First-principles data

MnNi3Ga (Cmmm) by DFT-r2SCAN => cell volume V 231.2 Å³, number of atoms in the cell 20
AlIn2LiS5 (P21) by DFT-PBE => cell volume V 438.7 Å³, number of formula units Z 2
NbPd6Cu (Amm2) by DFT-HSE06 => cell volume V (Z = 6) 709.9 Å³, volume per atom 14.79 Å³
AlInSb2 (R3m) by LAK => cell volume V (hexagonal axes) 407.8 Å³, number of formula units Z 3
AlCuBe4 (F-43m) by DFT-PBE => cell volume V (24 atoms) 230.7 Å³
MoPd2 (R-3m) by PET-OMAD-S (machine-learned potential) => cell volume V (hexagonal axes, Z = 3) 132.5 Å³
La2Ag4AlCdIn2 (P4mm) by DFT-PBEsol => cell volume V 229.3 Å³, number of atoms in the cell 10
Nb5Mo4 (I4/mmm) by SevenNet-l3i5 (machine-learned potential) => cell volume V (Z = 2) 308.2 Å³
InPt2Sr2Si (P4mm) by DFT-r2SCAN => cell volume V 151.2 Å³, number of formula units Z 1
Al2BeGeN4 (Pc) by DFT-r2SCAN => cell volume V 157.6 Å³, number of atoms in the cell 16
TiNbIr6 (P4/mmm) by PET-MAD-S 1.6 (machine-learned potential) => cell volume V (8 atoms) 116.7 Å³
rock-salt InSb (Fm-3m) by DFT-PBE => cell volume V (Z = 4) 232.8 Å³
RhHf5Sb2 (I4/mcm) by DFT-PBEsol => cell volume V 648.3 Å³, number of formula units Z 4
SnCdCu2Te3Se (Cm) by r2SCAN+rVV10 => cell volume V (Z = 2) 452.3 Å³
RhPm2Si3 (P6/mmm) by DFT-r2SCAN => cell volume V (12 atoms) 243.8 Å³, volume per atom 20.32 Å³
RbBO2 (R-3c) by DFT-PBEsol => cell volume V (hexagonal axes, 72 atoms) 1153 Å³, volume per atom 16.02 Å³
Sn3ZnLa4 (Pmm2) by DFT-r2SCAN => cell volume V 251.5 Å³, number of formula units Z 1
Au2Ni (C2/m) by DFT-PBEsol => cell volume V 177.5 Å³, number of atoms in the cell 12, volume per atom 14.79 Å³
InAgMgSi (Cm) by MACE-MPA-0 (machine-learned potential) => cell volume V 168.5 Å³, number of atoms in the cell 8
ordered Ta1.5Nb1.5Zn2 (Amm2) by MACE-MPA-0 (machine-learned potential) => cell volume V (20 atoms) 334.4 Å³, volume per atom 16.72 Å³
Cd7S4TeSe2 (Cm) by Stillinger-Weber (force field) => cell volume V 750.8 Å³, number of atoms in the cell 28
hexagonal Co2Ge (P63/mmc) by PET-MAD-S 1.6 (machine-learned potential) => cell volume V 66.83 Å³, number of atoms in the cell 6, volume per atom 11.14 Å³
Hg3Sc2Sb4 (P-43m) by DFT-PBEsol => cell volume V 279.5 Å³, number of formula units Z 1
ordered CdSe0.25Te0.75 (R-3m) by MACE-MPA-0 (machine-learned potential) => cell volume V (hexagonal axes) 663.3 Å³, number of atoms in the cell 24
Sn3In4 (R-3m) by DFT-r2SCAN => cell volume V (hexagonal axes, 21 atoms) 600.1 Å³
AuCu3-type Al3U by LAK => cell volume V 80.24 Å³, number of formula units Z 1
AlCr2B (P63/mmc) by SevenNet-0 (machine-learned potential) (remark: doubtful: it relaxed to a cell whose proportions differ from the given one's by over 8%) => cell volume V (8 atoms) 87.10 Å³, volume per atom 10.89 Å³
HgZn3Se2Te2 (Pmm2) by DFT-PBEsol => cell volume V 212.3 Å³, number of atoms in the cell 8, volume per atom 26.53 Å³
NiCu2O2 (C2/c) by DFT-r2SCAN => cell volume V (Z = 4) 247.8 Å³, volume per atom 12.39 Å³
GaSc3N4 (R-3m) by DFT-PBEsol => cell volume V (hexagonal axes) 257.9 Å³, number of formula units Z 3
PtIr4OsTa3Y3Sb6 (Pmm2) by DFT-r2SCAN => cell volume V 387.9 Å³, number of formula units Z 1, volume per atom 21.55 Å³
KCa2LaFe2O9Te (P21) by DFT-r2SCAN => cell volume V (32 atoms) 467.5 Å³